First-principles data

| Formula | Space group | Case | Functional | Remark | Result |
|---|---|---|---|---|---|
| PdTi4S8 | F-43m | - | r2SCAN | - | absorption of a small sphere in water (400 to 700 nm) 18 μm²/μm³; absorption of a small sphere in water (700 to 1350 nm) 6.4 μm²/μm³ |
| La2MgNi3P4 | P-4m2, #115 | - | r2SCAN | - | resistivity times mean free path along worst axis 33.1 ×10⁻¹⁶ Ω m² |
| RaBiO3 | C2/m, #12 | - | r2SCAN shifted to the HSE06 gap | - | refractive index at long wavelengths 2.84; electronic permittivity 8.04; refractive index at 589 nm 1.49; birefringence at long wavelengths 0.042; birefringence at 589 nm 0.041; onset of direct absorption at 1 per μm 1.71 eV |
| ZrP2O6F2 | P-3m1, #164 | - | r2SCAN+rVV10 and r2SCAN | - | electron Frohlich coupling 3.63; electron polaron binding 298 meV; electron polaron mass 3.5 m_e; hole Frohlich coupling 5.18; hole polaron binding 435 meV; mean longitudinal polar phonon 78 meV |
| Cs2BaCaZnSe4 | Cm, #8 | (010) plane strained biaxially by +1% | r2SCAN | - | calculated smallest direct gap 2.079 eV |
| ScTiNO2 | I212121, #24 | - | r2SCAN+D3(BJ) | - | volume 10.6 Å³/atom |
| MgLuNO | P4/mmm, #123 | - | PET-OMAD-S (machine-learned potential) | - | elastic constant C44 166.0 GPa; Poisson's ratio (Hill average) 0.187; longitudinal speed of sound in a polycrystal 6.845 km/s; transverse speed of sound in a polycrystal 4.246 km/s; elastic Debye temperature 616.1 K |
| tungsten dinitride | Fd-3m, #227 | O at the N position | r2SCAN with HSE06 band edges | further charges may be stable | transition level above valence band (+1/0) 1.37 eV; transition level below conduction band (+1/0) 0.00 eV |
| MnPd6Cu2 | C2/m, #12 | - | r2SCAN | - | states at the Fermi level 0.61 per eV per atom |
| Ho3Si3O10F | P21/c, #14 | - | r2SCAN | - | field gradient Vzz (F) -2.70 ×10²¹ V/m²; field gradient's asymmetry (F) 0.10 |
| Ti2Pd2GaBi | I-42d, #122 | - | r2SCAN | - | nearest neighbours (Ti–Pd) 2.54 Å; nearest neighbours (Pd–Ga) 2.59 Å; nearest neighbours (Pd–Bi) 2.72 Å |
| P3221 SiO2(10-11) on C2/c LaNbO4(110), fit 2 | - | - | r2SCAN+rVV10 | - | shortest distance across 1.61 Å |